DFT (PBEsol) gives La2FeTe (#166) a unit cell volume (hexagonal axes) of 339.4 Å³ and a number of atoms in the cell of 12. EAM (force field) predicts that Co2NiAg3 (#156) has a unit cell volume of 86.00 Å³, a number of atoms in the cell of 6 and a volume per atom of 14.33 Å³. DFT (r2SCAN) predicts that In2Al6As7P (#156) has a volume of the unit cell (16 atoms) of 382.1 Å³ and a volume per atom of 23.88 Å³. AM05 predicts that SnGeC12 (#160) has a unit cell volume (hexagonal axes, 42 atoms) of 329.1 Å³. DFT (PBEsol) predicts that ZrOs2 (#194) has a volume of the unit cell of 196.9 Å³ and a number of atoms in the cell of 12. TM predicts that LiNbPt2 (#123) has a unit cell volume of 56.58 Å³ and a number of atoms in the cell of 4. DFT (r2SCAN) predicts that CaWO4 (calcium wolframate) (#88) has a cell volume V of 311.7 Å³, a number of formula units Z of 4 and a volume per atom of 12.99 Å³. r2SCAN+rVV10 predicts that InAlAs2 (#160) has a volume of the unit cell (hexagonal axes, 12 atoms) of 303.6 Å³.